{"formula": "VTe2", "sg": "No. 186", "case": "P = 1 GPa", "xc": "PBEsol+DMFT", "electronic specific heat coefficient Cel/T [mJ/(mol K²)]": 14.649}
{"formula": "ScMoSnN", "sg": "No. 187", "xc": "PBEsol+DMFT", "electronic specific heat coefficient Cel/T [mJ/(mol K²)]": 4.048}
{"formula": "V5Co", "sg": "No. 65", "xc": "PBEsol+DMFT", "electronic specific heat coefficient Cel/T [mJ/(mol K²)]": 17.394}
{"formula": "K2ScRuO6", "sg": "Fm-3m", "xc": "PBEsol+DMFT", "electronic specific heat coefficient Cel/T [mJ/(mol K²)]": 12.27}
{"formula": "FeTi2Si2", "sg": "No. 127", "xc": "PBEsol+DMFT", "electronic specific heat coefficient Cel/T [mJ/(mol K²)]": 18.160}
{"formula": "LaMoO4", "sg": "C2/c", "xc": "PBEsol+DMFT", "electronic specific heat coefficient Cel/T [mJ/(mol K²)]": 47.874}
{"formula": "TiAg2", "sg": "No. 63", "xc": "PBEsol+DMFT", "remark": "not the ground state", "electronic specific heat coefficient Cel/T [mJ/(mol K²)]": 8.586}
{"formula": "NbAlCo4", "sg": "No. 216", "case": "1/1 superlattice", "xc": "PBEsol+DMFT", "electronic specific heat coefficient Cel/T [mJ/(mol K²)]": 25.116}
{"formula": "TiCoP", "sg": "Pnma", "case": "(001) surface, 6.8 Å film", "xc": "PBEsol+DMFT", "electronic specific heat coefficient Cel/T [mJ/(mol K²)]": 7.833}
{"formula": "Co2NiCdN", "sg": "P4/mmm", "case": "on the lattice of Co2NiZnN", "xc": "PBEsol+DMFT", "electronic specific heat coefficient Cel/T [mJ/(mol K²)]": 39.380}
{"formula": "Sc2Co3Si", "sg": "No. 194", "xc": "PBEsol+DMFT", "electronic specific heat coefficient Cel/T [mJ/(mol K²)]": 15.012}
{"formula": "MnFeS2", "sg": "No. 115", "case": "(001) plane strained biaxially by -1.5%, remaining dimensions unchanged", "xc": "PBEsol+DMFT", "remark": "not the ground state", "electronic specific heat coefficient Cel/T [mJ/(mol K²)]": 39.796}
{"formula": "PdNiIn2", "sg": "Fm-3m", "xc": "PBEsol+DMFT", "electronic specific heat coefficient Cel/T [mJ/(mol K²)]": 4.268}
{"formula": "TiZrBi", "sg": "P4/nmm", "xc": "PBEsol+DMFT", "electronic specific heat coefficient Cel/T [mJ/(mol K²)]": 17.460}
{"formula": "Pt3Ni5", "sg": "No. 119", "case": "same cell size and shape as Pt3Pd5", "xc": "PBEsol+DMFT", "electronic specific heat coefficient Cel/T [mJ/(mol K²)]": 114.80}
{"formula": "SnTaNbTe6", "sg": "Cm", "xc": "PBEsol+DMFT", "electronic specific heat coefficient Cel/T [mJ/(mol K²)]": 11.547}